First-principles data

crystal; symmetry; case; theory; non-dissociative N2 adsorption energy with the r2SCAN functional [eV]
Y2Ge; Pnma, orthorhombic; (100) surface; r2SCAN; -3.89
BaAg3Si; P4/nmm, tetragonal; (201) surface; r2SCAN; -0.18